1. Ag₂HgSnTe₂S₂ (#5), interstitial hydrogen (Hᵢ), at the allowed chemical potentials that minimize its formation energy: r2SCAN+rVV10 with HSE06 band edges formation energy (EF = Eg/2) 0.92 eV
2. MgCd₂ZnSe₄ (#82), indium-for-cadmium substitution (In_Cd), Wyckoff position 2b at (0, 0, 0.5), most favourable chemical potential limit for the defect: r2SCAN+rVV10 with HSE06 band edges formation energy (EF = Eg/2) -0.26 eV
3. BeGeN₂ (#33), beryllium-site vacancy (V_Be), chemical potentials set by the host's decomposition products: r2SCAN with HSE06 band edges (remark: further charges may be stable) formation energy (EF = Eg/2) 4.09 eV
4. In₂AlN₃ (#36), interstitial hydrogen (Hᵢ), at the allowed chemical potentials that minimize its formation energy: r2SCAN with HSE06 band edges formation energy (EF = Eg/2) 0.66 eV
5. MgGa₂SiN₄ (#121), interstitial hydrogen (Hᵢ), at the allowed chemical potentials that minimize its formation energy: r2SCAN with HSE06 band edges formation energy (EF = Eg/2) 1.67 eV
6. Ag₂MgGeO₄ (#82), interstitial hydrogen (Hᵢ), chemical potentials set by the host's decomposition products: r2SCAN with HSE06 band edges formation energy (EF = Eg/2) 0.75 eV
7. RhSbAs (#14), tellurium-for-arsenic substitution (Te_As), at the allowed chemical potentials that minimize its formation energy: r2SCAN with HSE06 band edges (remark: further charges may be stable) formation energy (EF = Eg/2) 0.42 eV
8. γ-GaSe (R3m), Cl on Se's site, site 3a at 0 0 0.48, in the growth that favours it most: r2SCAN+rVV10 with HSE06 band edges formation energy (EF = Eg/2) 1.18 eV